r²SCAN run on rhombohedral zinc scandium oxide (Zn₂Sc₂O₅) (R3m, No. 160) finished: density = 4.55 g/cm³, energy above competing phases = 106 meV/atom, cohesive energy = 5.57 eV/atom
r²SCAN run on tetragonal copper palladium tin selenide (Cu₂PdSnSe₄) (I4̄2m, No. 121) (remark: elastically unstable) finished: density = 6.02 g/cm³
r²SCAN run on monoclinic Ca₂SiO₄ (Cm, No. 8) finished: density = 3.08 g/cm³, energy above competing phases = 131 meV/atom, cohesive energy = 6.08 eV/atom [measured: Ca2SiO4 (II, orthorhombic): density 3.28 g/cm³ (298 K)]
r²SCAN run on orthorhombic tantalum vanadium germanide (TaV₂Ge₆) (C222, No. 21) finished: density = 8.833 g/cm³, mean distance to the nearest neighbour = 2.591 Å, lattice constant a = 4.871 Å, lattice constant b = 8.377 Å, lattice constant c = 6.622 Å, mean distance from the V site to its 10 nearest neighbours = 2.720 Å
GGA-PBEsol run on tetragonal Ba₂Au₂CoO₂Se₂ (I4/mmm, No. 139) finished: density = 8.988 g/cm³, mean distance to the nearest neighbour = 2.508 Å, lattice constant a = 4.039 Å, lattice constant c = 20.78 Å, mean distance from the Au site to its 8 nearest neighbours = 2.809 Å
r2SCAN+rVV10 run on amorphous Si75Na25 oxide (remark: a learned potential made the glass) finished: density = 2.39 g/cm³
r²SCAN run on Mo2O4(P2O7) (Pnma) finished: density = 3.36 g/cm³
r2SCAN+rVV10 run on Se-Sb glass (36 at.% Sb, balance Se) (remark: a learned potential made the glass) finished: density = 5.144 g/cm³, Young's modulus = 18.5 GPa, mean bond length = 2.628 Å, formation energy = -0.155 eV/atom
r2SCAN+rVV10 run on Ta6O13(TeO3)2 (P63/m) (remark: elastically unstable) finished: density = 7.90 g/cm³
r²SCAN run on orthorhombic titanium indium antimonide (Ti₁₂In₃Sb) (Pmmm, No. 47) finished: density = 5.99 g/cm³
r2SCAN+rVV10 run on orthorhombic Sc₃Sb₂Te (Immm, No. 71) finished: density = 5.57 g/cm³, energy above competing phases = 14 meV/atom, cohesive energy = 4.68 eV/atom, states at Fermi level = 0.37 per eV per atom
r²SCAN run on hexagonal scandium platinum aluminum germanide (Sc₃PtAl₃Ge₂) (P6̄2m, No. 189) finished: density = 5.87 g/cm³, energy above competing phases = -31 meV/atom, cohesive energy = 4.98 eV/atom, states at Fermi level = 0.44 per eV per atom
GGA-PBEsol run on hexagonal manganese mercury gallium carbide (Mn₄HgGaC₂) (P6̄m2, No. 187), magnetic moments reversed on every other (112̄0) plane finished: density = 9.232 g/cm³, mean distance to the nearest neighbour = 2.131 Å
r2SCAN+rVV10 run on IGZO glass (Zn:In:Ga = 66:21:13) (remark: a learned potential made the glass) finished: density = 5.822 g/cm³, Young's modulus = 95.070 GPa, mean coordination of the cations = 4.447, mean bond length = 2.016 Å, formation energy = -1.657 eV/atom
r2SCAN0 run on triclinic yttrium scandium gallium oxide (Y₈Sc₇GaO₂₄) (P1̄, No. 2) finished: density = 5.15 g/cm³, energy above competing phases = 26 meV/atom
r²SCAN run on monoclinic Al₂Ge₂O₇ (C2/c, No. 15) finished: density = 4.10 g/cm³, energy above competing phases = 28 meV/atom, cohesive energy = 5.64 eV/atom